Compound  Space group  Method  Result
Na2USb2S6  C2/m  r2SCAN+rVV10  m_h* along b 1.3 m_0; hole mass 2° off the a-axis 3.6 m_0
C9H15N3O6S  P-1  r2SCAN+rVV10  c-axis hole mass m_h,c 2.8 m_0
C18H15AlCl3P  P-1  r2SCAN+rVV10  m_h* at 16° from [01−1] 11 m_0; m_h* at 14° from [011] 17 m_0; hole mass 4° off the bc-plane normal 26 m_0
Li2CrSnF6  P1  r2SCAN+U  hole mass 10° off the a-axis 25 m_0